First-principles data

Within r2SCAN+rVV10, hexagonal Ti2InN(0001)/cubic gallium phosphide (110) (remark: this method failed a lab check: work of separation) is found to have a work of separation per unit area of 3.28 J m⁻².
Within r2SCAN+rVV10, tetragonal thallium indium ditelluride (110)/orthorhombic calcium hydride (001) is found to have a work of separation per unit area of 0.46 J m⁻², a shortest interatomic distance across the interface of 2.47 Å and an interfacial dipole of 0.47 eV.
Within r2SCAN+rVV10, orthorhombic zirconium monosilicide (010)/cubic copper(111), lattice match 4 is found to have a work of separation per unit area of 3.11 J m⁻², a shortest interatomic distance across the interface of 2.24 Å and a Φ(film) − Φ(substrate) of -0.358 eV.
cubic lanthanum antimonide (100)/tetragonal scandium vanadate (110) was studied in r2SCAN+rVV10 (remark: this method failed a lab check: work of separation), where its work of separation per unit area equals 0.73 J m⁻².